DFT results

Cr2MnO4 (#109)
functional: PBEsol
lattice parameter a: 5.944 Å
c-axis length: 8.188 Å